DFT results

crystal, symmetry, method, result
K2CdMnCl6, Fm-3m, r²SCAN+U+rVV10, unit-cell volume 1048 Å³; number of atoms in the cell 40
tetragonal CuSbF2I2, P4mm, PBE+D3(BJ), unit-cell volume 134.3 Å³; number of atoms in the cell 6
monoclinic Co48Si23C, Pm, r2SCAN meta-GGA, unit-cell volume 748.8 Å³; number of formula units Z 1; volume per atom 10.40 Å³
NiPt6Si, P4/mmm, SevenNet-0 (machine-learned potential), unit-cell volume (Z = 1) 117.5 Å³; volume per atom 14.69 Å³
monoclinic Sc2InN3, C2/m, r2SCAN meta-GGA, unit-cell volume 283.3 Å³; number of atoms in the cell 24; volume per atom 11.81 Å³
orthorhombic CdNiPt2O6, Cmmm, r²SCAN+U, unit-cell volume (Z = 2) 223.8 Å³; volume per atom 11.19 Å³
orthorhombic MgCuVO4, Cmcm, MS0, unit-cell volume (28 atoms) 308.4 Å³
Au6InSn3, Cmc21, PET-OMat-S (machine-learned potential), unit-cell volume (40 atoms) 876.5 Å³
PbFCl-type LaSeF, P4/nmm, PET-MAD-S 1.6 (machine-learned potential), unit-cell volume 124.1 Å³; number of atoms in the cell 6
In3Al2P4As, R3m, PET-MAD-S 1.6 (machine-learned potential), unit-cell volume (hexagonal axes) 722.6 Å³; number of atoms in the cell 30; volume per atom 24.09 Å³
hexagonal LaAu2Zn3, P6/mmm, r2SCAN meta-GGA, unit-cell volume 115.0 Å³; number of atoms in the cell 6
rhombohedral Ca2ZnSiI, R3m, r²SCAN+rVV10, unit-cell volume (hexagonal axes) 384.4 Å³; number of atoms in the cell 15; volume per atom 25.63 Å³
monoclinic Ga5N3As2, C2, r2SCAN meta-GGA, unit-cell volume 303.6 Å³; number of formula units Z 2
trigonal TiRuIr2Si5, P3m1, PET-OMat-S (machine-learned potential), unit-cell volume (9 atoms) 143.0 Å³; volume per atom 15.89 Å³
monoclinic BeCdHgTe3, Cm, r2SCAN meta-GGA, unit-cell volume (Z = 2) 366.9 Å³
monoclinic Hf2TiSnS4Se4, C2/m, HSE06+D3(BJ), unit-cell volume 522.3 Å³; number of formula units Z 2